Q: What does r2SCAN meta-GGA give for the (100) surface of CuAu-ordered GaInSb2?
A: The r²SCAN adsorption energy E_ads of molecularly adsorbed CO2 is -0.15 eV.